At the PBEsol+DMFT level, VGe in P2₁3, No. 198 shows a Sommerfeld constant of 3.298 mJ/(mol K²).